Crystal	Space group	System	Method	Remark	Result
CoCr4V5	#123	-	DFT-r2SCAN	-	unscreened plasma energy of free electrons 4.65 eV; least unscreened plasma energy over polarisations 3.70 eV; lowest plasmon 10.55 eV; sunlight absorbed by an opaque piece 41 %; daylight through a 10 nm film 13 %; width of hyperbolic range 0.00 eV
CrW4	#166	-	DFT-r2SCAN	-	bulk modulus 306 GPa
Mg2HgTe3	Cc	Ni on Mg's site, site 4a at 0 0.08 0	r2SCAN+rVV10 with HSE06 band edges	-	unpaired electrons (charge +1) 3; unpaired electrons (charge 0) 2; unpaired electrons (charge -1) 1
BeTe2Zn	#115	-1.5% equibiaxial strain in (001)	TASK	-	theoretical smallest direct gap 3.262 eV
NiO6PdY2	#14	-	r2SCAN+U	-	electron density of states mass 10 m_e; effective density of conduction states at 300 K 8e+20 per cm³; distance to the next conduction band of its spin 0.00 eV; hole mass 2.6 m_e; hole density of states mass 2.4 m_e; effective density of valence states at 300 K 9.6e+19 per cm³
C6H9BrINO	P21/c	-	r2SCAN+rVV10	-	field gradient Vzz (O) -14.1 ×10²¹ V/m²; field gradient's asymmetry (O) 0.76; quadrupole coupling size (O) 8.75 MHz; highest NQR line (O) 2.41 MHz; field gradient Vzz (N) 2.75 ×10²¹ V/m²; field gradient's asymmetry (N) 0.73
C7H8ClN3O4	#9	-	r2SCAN+rVV10	-	nearest neighbours (H–N) 1.02 Å; nearest neighbours (H–O) 1.06 Å; nearest neighbours (C–H) 1.08 Å; nearest neighbours (C–O) 1.23 Å; nearest neighbours (O–N) 1.23 Å; nearest neighbours (C–N) 1.33 Å
CaSn4Te5	#71	p-type conduction	HSE06+SOC	-	highest power factor over relaxation time (300 K) 16 ×10¹⁰ W/(m K² s); highest power factor over relaxation time (600 K) 42 ×10¹⁰ W/(m K² s); highest power factor over relaxation time (900 K) 67 ×10¹⁰ W/(m K² s)
CoPd2Zn	#99	-	DFT-PBEsol	-	density of states within about 0.2 eV of the Fermi level 0.794 states/eV per atom; mean Fermi velocity 3.123 10⁵ m/s; spin polarisation near the Fermi level -52.84 %; largest spin moment on one atom 1.652 μB
BaCu2Pd3	#191	-	DFT-r2SCAN	-	permittivity at 633 nm (ε1) 3.0; permittivity at 633 nm (ε2) 21
GaLa2Rh	#11	-	DFT-r2SCAN	-	nearest neighbours (Rh–Ga) 2.72 Å; nearest neighbours (La–Rh) 2.88 Å
HfIn2Li2Pd2Ti	#115	-	DFT-r2SCAN	-	nearest neighbours (Li–In) 2.73 Å; nearest neighbours (Li–Ti) 2.73 Å; nearest neighbours (Pd–In) 2.76 Å; nearest neighbours (Ti–Pd) 2.76 Å; nearest neighbours (Hf–Pd) 2.79 Å
amorphous 67.6In2O3-12Al2O3-14.8SnO2-5.6Ga2O3 (mol%)	-	-	r2SCAN+rVV10	a learned potential made the glass	density 6.392 g/cm³; Young's modulus 116.745 GPa; mean coordination of the cations 5.434; mean bond length 2.099 Å; formation energy -1.979 eV/atom
GaSiSr2	#11	-	DFT-r2SCAN	-	elastic constant (C11) 68.2 GPa; elastic constant (C12) 18.5 GPa; elastic constant (C13) 22.6 GPa; elastic constant (C22) 94.4 GPa; elastic constant (C23) 18.7 GPa; elastic constant (C33) 76.4 GPa
Ti5Ni4In	P4/m	-	DFT-r2SCAN	-	theoretical band gap 0.00 eV
AlAs3In2	#119	In vacancy, in the growth environment that most promotes this defect	r2SCAN+rVV10 with HSE06 band edges	further charges may be stable	formation energy with Fermi level at valence band top (charge +1) 1.68 eV; formation energy with Fermi level at valence band top (charge 0) 2.54 eV; formation energy with Fermi level at valence band top (charge -1) 3.15 eV; formation energy with Fermi level at valence band top (charge -2) 4.06 eV; formation energy with Fermi level at valence band top (charge -3) 4.81 eV
CaGa3Rh	#107	-	DFT-r2SCAN	-	elastic constant (C11) 109 GPa; elastic constant (C12) 42.7 GPa; elastic constant (C13) 73.8 GPa; elastic constant (C33) 132 GPa; elastic constant (C44) 27.2 GPa; elastic constant (C66) 22.0 GPa
Ag2MgS4Sn	#82	-	DFT-r2SCAN	-	mean on site force constant (Ag) 42 N/m; mean on site force constant (Mg) 108 N/m; mean on site force constant (Sn) 225 N/m; mean on site force constant (S) 128 N/m
F2O6P2Ti	#147	-	r2SCAN+rVV10	-	layer thickness between outermost nuclei 6.14 Å; layer strain when freed -0.9 %; layer spacing in the crystal 6.33 Å; shortest contact between layers 2.93 Å
Ba3CuNb2O9	C2/m	-	DFT-HSE06	-	sizes of the largest moments within atomic spheres (Cu) 0.78 μB
CoAl(110) on SrO-ended SrTiO3(001) (cubic perovskite structure)	-	-	r2SCAN+rVV10	this method failed a lab check: a work of adhesion's change between two substrates	work of separation 0.880 J/m²; work of adhesion (at most twice the metal's surface energy) 0.882 J/m²; contact angle 132 degrees
BaF4Ni	#36	Ba vacancy migration, ion charge: 2, path: the easiest	HSE06 on a learned potential's paths	-	migration barrier 1.60 eV
Ba6IrTe2I3	C2/m	-	r2SCAN+rVV10	-	field gradient Vzz (Te) 1.88 ×10²¹ V/m²; field gradient's asymmetry (Te) 0.31
interface of In0.75Ga0.25P with GaAs, coherently strained to (110)-oriented GaAs	-	-	HSE06+SOC	-	electron barrier from the first layer into the second 0.003 eV; hole barrier from the first layer into the second -0.319 eV; theoretical first layer's gap 1.621 eV; theoretical second layer's gap 1.304 eV